Formula  Space group  Case  Functional  Lattice parameter a [Å]  b-axis lattice constant [Å]  c-axis lattice parameter [Å]  Crystallographic density Dx [g cm⁻³]  Mean nearest-neighbour distance [Å]  Smallest first-neighbour distance of sulfur [Å]
InSbS3  Cmc21  +2.4% uniaxial strain along [010]  r2SCAN+D3(BJ)  3.769  19.48  6.594  4.567  2.582  2.548